Simulation summary

Crystal	Symmetry	Case	Method	Adsorption energy of whole NH3 in r2SCAN [eV]
NaBa3O	P63/mmc	(21-30) surface	r2SCAN meta-GGA	-0.71